DFT results

orthorhombic AlKCs2Sb2 (space group Ibam, orthorhombic) by r2SCAN+rVV10 -> volume 40.0 Å3/atom
cubic GaMn2Nb (space group Fm-3m, cubic), ↑↓↑↓ spin stacking of (001) planes by PBEsol -> density 8.828 g/cm3, mean nearest-neighbor separation 2.553 Å
SnTe5 (space group P2/m) by r2SCAN+rVV10 -> second-order elastic constant C11 46.1 GPa, second-order elastic constant C12 31.6 GPa, second-order elastic constant C13 36.8 GPa, second-order elastic constant C22 66.5 GPa, second-order elastic constant C23 22.3 GPa, second-order elastic constant C33 56.0 GPa
Mg3B5C (space group P-62m) by r2SCAN with the coupling to phonons -> r2SCAN electronic specific heat coefficient γ, including any spin-orbit correction 3.70 mJ/(mol K²)